* Nb2PtS6 [P1, No. 1]: r2SCAN+D3(BJ) unit-cell volume (18 atoms) 350.0 Å³
* In6PSb5 [P-4m2, No. 115]: DFT (PBE) unit-cell volume 416.0 Å³, number of atoms in the cell 12
* AlGa4As2N3 [P1, No. 1]: PET-OMat-S+D3(BJ) (machine-learned potential) unit cell volume 149.9 Å³, number of atoms in the cell 10
* CuPbBr3 [Cmcm, No. 63]: r2SCAN+rVV10 unit cell volume (20 atoms) 541.0 Å³